At the DFT-r2SCAN level, orthorhombic intermetallic Mg₆AgIn₅ (Cmmm) shows an interband part of Im ε(ω) at a photon energy of 3 eV of 6.3 and an interband part of Im ε(ω) at a photon energy of 5 eV of 1.5.

According to DFT-r2SCAN, monoclinic copper titanium nitride CuTi₈N₄ (C2/m) has an interband part of Im ε(ω) at a photon energy of 0.5 eV of 58, an interband part of Im ε(ω) at a photon energy of 0.75 eV of 41, an interband part of Im ε(ω) at a photon energy of 1 eV of 36, an interband part of Im ε(ω) at a photon energy of 1.25 eV of 28, an interband part of Im ε(ω) at a photon energy of 1.5 eV of 25 and an interband part of Im ε(ω) at a photon energy of 2 eV of 17.

According to DFT-r2SCAN, monoclinic intermetallic Mg₄PtAg (C2/m) has an interband part of Im ε(ω) at a photon energy of 3 eV of 8.1 and an interband part of Im ε(ω) at a photon energy of 5 eV of 3.0.

At the DFT-r2SCAN level, NbRh6Sn (P4/mmm) shows an interband part of Im ε(ω) at a photon energy of 3 eV of 22 and an interband part of Im ε(ω) at a photon energy of 5 eV of 7.3.

At the DFT-r2SCAN level, hexagonal calcium lanthanum silicide Ca₂LaSi₆ (P6/mmm) shows an interband part of Im ε(ω) at a photon energy of 3 eV of 9.3 and an interband part of Im ε(ω) at a photon energy of 5 eV of 9.2.

According to DFT-r2SCAN, tetragonal intermetallic Y₃Ag₂Ga (P4/mmm) has an interband part of Im ε(ω) at a photon energy of 3 eV of 9.9 and an interband part of Im ε(ω) at a photon energy of 5 eV of 4.8.

At the DFT-r2SCAN level, orthorhombic intermetallic Li₆Sr₃Pb₅ (Immm) shows an interband part of Im ε(ω) at a photon energy of 3 eV of 12 and an interband part of Im ε(ω) at a photon energy of 5 eV of 4.0.

At the DFT-r2SCAN level, cubic titanium iron rhodium germanide TiFeRhGe (F4̄3m) shows an interband part of Im ε(ω) at a photon energy of 3 eV of 23 and an interband part of Im ε(ω) at a photon energy of 5 eV of 12.

At the DFT-r2SCAN level, tetragonal intermetallic Ta₃Ir₄Zn (P4/mmm) shows an interband part of Im ε(ω) at a photon energy of 0.5 eV of 32, an interband part of Im ε(ω) at a photon energy of 0.75 eV of 21, an interband part of Im ε(ω) at a photon energy of 1 eV of 13, an interband part of Im ε(ω) at a photon energy of 1.25 eV of 8.6, an interband part of Im ε(ω) at a photon energy of 1.5 eV of 9.9 and an interband part of Im ε(ω) at a photon energy of 2 eV of 19.

At the DFT-r2SCAN level, hexagonal intermetallic EuAg₂Zn₃ (P6/mmm) shows an interband part of Im ε(ω) at a photon energy of 3 eV of 7.1 and an interband part of Im ε(ω) at a photon energy of 5 eV of 5.8.

At the DFT-r2SCAN level, tetragonal magnesium iridium boride MgIr₂B₂ (I4/mmm) shows an interband part of Im ε(ω) at a photon energy of 0.5 eV of 2.6, an interband part of Im ε(ω) at a photon energy of 0.75 eV of 4.4, an interband part of Im ε(ω) at a photon energy of 1 eV of 9.5, an interband part of Im ε(ω) at a photon energy of 1.25 eV of 14, an interband part of Im ε(ω) at a photon energy of 1.5 eV of 17 and an interband part of Im ε(ω) at a photon energy of 2 eV of 18.

At the DFT-r2SCAN level, YPd2B2C (I4/mmm) shows an interband part of Im ε(ω) at a photon energy of 0.5 eV of 21, an interband part of Im ε(ω) at a photon energy of 0.75 eV of 20, an interband part of Im ε(ω) at a photon energy of 1 eV of 16, an interband part of Im ε(ω) at a photon energy of 1.25 eV of 12, an interband part of Im ε(ω) at a photon energy of 1.5 eV of 9.1 and an interband part of Im ε(ω) at a photon energy of 2 eV of 8.4.

According to DFT-r2SCAN, orthorhombic intermetallic HfRu₆Ga₅ (Cmmm) has an interband part of Im ε(ω) at a photon energy of 0.5 eV of 67, an interband part of Im ε(ω) at a photon energy of 0.75 eV of 34, an interband part of Im ε(ω) at a photon energy of 1 eV of 17, an interband part of Im ε(ω) at a photon energy of 1.25 eV of 11, an interband part of Im ε(ω) at a photon energy of 1.5 eV of 8.7 and an interband part of Im ε(ω) at a photon energy of 2 eV of 9.4.

At the DFT-r2SCAN level, tetragonal intermetallic Pd₅Cu₄Ga (P4/mmm) shows an interband part of Im ε(ω) at a photon energy of 3 eV of 9.2 and an interband part of Im ε(ω) at a photon energy of 5 eV of 5.0.

At the DFT-r2SCAN level, orthorhombic intermetallic YMg₂Ni (Cmcm) shows an interband part of Im ε(ω) at a photon energy of 0.5 eV of 89, an interband part of Im ε(ω) at a photon energy of 0.75 eV of 55, an interband part of Im ε(ω) at a photon energy of 1 eV of 30, an interband part of Im ε(ω) at a photon energy of 1.25 eV of 24, an interband part of Im ε(ω) at a photon energy of 1.5 eV of 23 and an interband part of Im ε(ω) at a photon energy of 2 eV of 22.

At the DFT-r2SCAN level, Pd2InSn (Imma) shows an interband part of Im ε(ω) at a photon energy of 0.5 eV of 79, an interband part of Im ε(ω) at a photon energy of 0.75 eV of 52, an interband part of Im ε(ω) at a photon energy of 1 eV of 32, an interband part of Im ε(ω) at a photon energy of 1.25 eV of 24, an interband part of Im ε(ω) at a photon energy of 1.5 eV of 22 and an interband part of Im ε(ω) at a photon energy of 2 eV of 24.

At the DFT-r2SCAN level, tetragonal intermetallic ScHf₂Al₉ (P4/mmm) shows an interband part of Im ε(ω) at a photon energy of 3 eV of 20 and an interband part of Im ε(ω) at a photon energy of 5 eV of 12.

At the DFT-r2SCAN level, orthorhombic intermetallic Ca₆RhAu₅ (Immm) shows an interband part of Im ε(ω) at a photon energy of 3 eV of 5.3 and an interband part of Im ε(ω) at a photon energy of 5 eV of 5.4.

At the DFT-r2SCAN level, tetragonal intermetallic Mg₈Zn (I4/mmm) shows an interband part of Im ε(ω) at a photon energy of 3 eV of 2.2 and an interband part of Im ε(ω) at a photon energy of 5 eV of 0.45.

According to DFT-r2SCAN, tetragonal strontium ruthenium arsenide SrRuAs₂ (P4/nmm) has an interband part of Im ε(ω) at a photon energy of 0.5 eV of 5.2, an interband part of Im ε(ω) at a photon energy of 0.75 eV of 15, an interband part of Im ε(ω) at a photon energy of 1 eV of 7.4, an interband part of Im ε(ω) at a photon energy of 1.25 eV of 7.0, an interband part of Im ε(ω) at a photon energy of 1.5 eV of 9.2 and an interband part of Im ε(ω) at a photon energy of 2 eV of 15.

At the DFT-r2SCAN level, monoclinic thallium titanium selenide TlTi₅Se₈ (C2/m) shows an interband part of Im ε(ω) at a photon energy of 0.5 eV of 32, an interband part of Im ε(ω) at a photon energy of 0.75 eV of 16, an interband part of Im ε(ω) at a photon energy of 1 eV of 12, an interband part of Im ε(ω) at a photon energy of 1.25 eV of 7.6, an interband part of Im ε(ω) at a photon energy of 1.5 eV of 6.5 and an interband part of Im ε(ω) at a photon energy of 2 eV of 7.7.

According to DFT-r2SCAN, SmRh2B2C (I4/mmm) has an interband part of Im ε(ω) at a photon energy of 0.5 eV of 25, an interband part of Im ε(ω) at a photon energy of 0.75 eV of 27, an interband part of Im ε(ω) at a photon energy of 1 eV of 23, an interband part of Im ε(ω) at a photon energy of 1.25 eV of 21, an interband part of Im ε(ω) at a photon energy of 1.5 eV of 18 and an interband part of Im ε(ω) at a photon energy of 2 eV of 17.

According to DFT-r2SCAN, cubic intermetallic Cu₂PdIn (F4̄3m) has an interband part of Im ε(ω) at a photon energy of 0.5 eV of 5.3, an interband part of Im ε(ω) at a photon energy of 0.75 eV of 1.7, an interband part of Im ε(ω) at a photon energy of 1 eV of 0.94, an interband part of Im ε(ω) at a photon energy of 1.25 eV of 0.60, an interband part of Im ε(ω) at a photon energy of 1.5 eV of 0.40 and an interband part of Im ε(ω) at a photon energy of 2 eV of 3.3.

According to DFT-r2SCAN, orthorhombic intermetallic ZrRh₂ (Pnma) has an interband part of Im ε(ω) at a photon energy of 0.5 eV of 73, an interband part of Im ε(ω) at a photon energy of 0.75 eV of 58, an interband part of Im ε(ω) at a photon energy of 1 eV of 43, an interband part of Im ε(ω) at a photon energy of 1.25 eV of 40, an interband part of Im ε(ω) at a photon energy of 1.5 eV of 33 and an interband part of Im ε(ω) at a photon energy of 2 eV of 24.